{"formula": "Co6MoTa", "sg": "P4/mmm", "xc": "r2SCAN", "conventional cell volume (Z = 1) [Å³]": 91.57}
{"formula": "CrNb4W3", "sg": "P4/mmm", "xc": "r2SCAN", "volume of the conventional unit cell (Z = 1) [Å³]": 131.1}
{"formula": "CuSi3Ti3", "sg": "Cmcm", "xc": "r2SCAN", "cell volume [Å³]": 402.4, "number of atoms in the cell": 28}
{"formula": "SnTe", "sg": "Pnma", "xc": "r²SCAN+rVV10", "volume of the unit cell (8 atoms) [Å³]": 258.1}